Computed values

* monoclinic VCoFe<sub>6</sub>Pt<sub>2</sub>Ni<sub>6</sub> (space group Cm, no. 8): PET-OMat-S (machine-learned potential) unit cell volume (32 atoms) 383.3 Å³
* rhombohedral Cs<sub>4</sub>BiSbCl<sub>12</sub> (space group R-3m, no. 166): r²SCAN+rVV10 unit cell volume (hexagonal axes) 1682 Å³, number of atoms in the cell 54
* HoFe3Cu2 (space group P6/mmm): MACE-MPA-0 (machine-learned potential) unit cell volume (6 atoms) 88.90 Å³
* monoclinic B<sub>2</sub>O<sub>3</sub> (space group C2, no. 5): r²SCAN unit cell volume 581.4 Å³, number of atoms in the cell 60
* InGaAsSb (space group R3m): MACE-MPA-0 (machine-learned potential) unit cell volume (hexagonal axes, 12 atoms) 356.8 Å³
* trigonal GaAl<sub>3</sub>As<sub>4</sub> (gallium aluminum arsenide) (space group P3m1, no. 156): GGA-PBEsol unit cell volume (8 atoms) 183.0 Å³
* Ni2AuIn4 (space group R-3m): SevenNet-0 (machine-learned potential) unit cell volume (hexagonal axes) 420.2 Å³, number of formula units Z 3
* Ag7Bi8As9 (space group Pm): r²SCAN+rVV10 unit cell volume 1751 Å³, number of atoms in the cell 72, volume per atom 24.32 Å³
* hexagonal MgZn<sub>2</sub>O<sub>3</sub> (magnesium zinc oxide) (space group P6<sub>3</sub>mc, no. 186): GGA-PBEsol unit cell volume (Z = 2) 142.3 Å³
* monoclinic intermetallic Ru<sub>3</sub>Co<sub>2</sub>Al<sub>5</sub> (space group P2/m, no. 10): r²SCAN+rVV10 unit cell volume (10 atoms) 124.7 Å³
* hexagonal ZrO (space group P-62m, no. 189): GGA-PBEsol unit cell volume 75.48 Å³, number of atoms in the cell 6
* monoclinic intermetallic AuZn<sub>5</sub> (space group P2<sub>1</sub>/m, no. 11): r²SCAN unit cell volume 179.3 Å³, number of atoms in the cell 12
* luzonite (Cu<sub>3</sub>AsS<sub>4</sub>): r²SCAN unit cell volume 289.9 Å³, number of atoms in the cell 16
* orthorhombic Ba<sub>3</sub>PdGe<sub>2</sub> (barium palladium germanide) (space group Cmcm, no. 63): r²SCAN unit cell volume (24 atoms) 786.7 Å³
* tetragonal Mg<sub>2</sub>ZnCdSe<sub>4</sub> (magnesium zinc cadmium selenide) (space group I-4, no. 82): SCAN+rVV10 unit cell volume (16 atoms) 409.0 Å³
* Sc2Ru (space group I4/mmm): GGA-PBEsol unit cell volume 115.3 Å³, number of atoms in the cell 6